Cu₂GdLiP₂ [No. 164] was studied in DFT-r2SCAN, where its reflectivity (450 nm) equals 41 %, its reflectivity (550 nm) equals 44 %, its reflectivity (633 nm) equals 45 % and its reflectivity (650 nm) equals 45 %.